PuRa₂N₃ (space group #63)
functional: r2SCAN
VB1–VB2 splitting in the spin channel of the VBM: 0.08 eV

HgGeF6 (space group R-3), S substituting for F, 1 in 24
functional: PBEsol+D3
net spin magnetization integrated over the cell: 1 Bohr magnetons
largest atomic spin magnetic moment: 0.480 Bohr magnetons